DFT results

Formula  Space group  Theory  Result
NaEu2Se3  Immm  r²SCAN+rVV10  Eu-5d N(E_F) per eV per Eu atom 0.060; Eu-4f N(E_F) per eV per Eu atom 3.11; Se-4p N(E_F) per eV per Se atom 0.20
CoSnTh  No. 189  DFT-r2SCAN  Th-6d N(E_F) per eV per Th atom 0.28; Th-5f N(E_F) per eV per Th atom 0.066; Co-3d N(E_F) per eV per Co atom 0.28; Sn-5s N(E_F) per eV per Sn atom 0.012; Sn-5p N(E_F) per eV per Sn atom 0.073
AlRh4Zn2Zr  No. 123  DFT-r2SCAN  Zr-4d N(E_F) per eV per Zr atom 0.23; Rh-4d N(E_F) per eV per Rh atom 0.29; Zn-3d N(E_F) per eV per Zn atom 0.006; Al-3p N(E_F) per eV per Al atom 0.16
CrMn4V5  No. 123  DFT-r2SCAN  V-3d N(E_F) per eV per V atom 0.42; Cr-3d N(E_F) per eV per Cr atom 0.23; Mn-3d N(E_F) per eV per Mn atom 0.27